formula	space group	functional	mean bond length at the Hg site for 4-fold coordination [Å]
orthorhombic ordered Cd$_{0.25}$Hg$_{0.75}$Te	Amm2, No. 38	GGA-PBEsol	2.830